Computed values

RbNa2Cu3As2 (R-3m) by r2SCAN → splitting of the top two valence bands 0.00 eV
trigonal InGaZrBr₆ (No. 163) by r2SCAN+rVV10 → splitting of the top two valence bands 0.00 eV
monoclinic diboron trioxide (No. 12) by r2SCAN+rVV10 → splitting of the top two valence bands 0.02 eV
orthorhombic Cs₂TiTe₃ (No. 63) by r2SCAN+rVV10 → splitting of the top two valence bands 0.02 eV